compound, space group, theory, result
Mn2S8Zr3, "C2/m, monoclinic", r2SCAN, modulus of rigidity 28.0 GPa; Young's modulus 72.4 GPa; Poisson ratio (ν) 0.29; theoretical density 3.76 g/cm^3; bulk modulus 54.1 GPa; universal elastic anisotropy index 1.1
K2O3S, "P-3m1, trigonal", r2SCAN, modulus of rigidity 12 GPa; Young's modulus 32 GPa
AlO6ScTe, "P-31c, trigonal", r2SCAN, modulus of rigidity 103 GPa; Young's modulus 261 GPa; Poisson ratio (ν) 0.26; theoretical density 5.04 g/cm^3; bulk modulus 178 GPa; universal elastic anisotropy index 0.23
CFe2Mo4, "Fd-3m, cubic", r2SCAN, modulus of rigidity 121 GPa; Young's modulus 315 GPa; Poisson ratio (ν) 0.30; theoretical density 9.24 g/cm^3; bulk modulus 259 GPa; universal elastic anisotropy index 0.04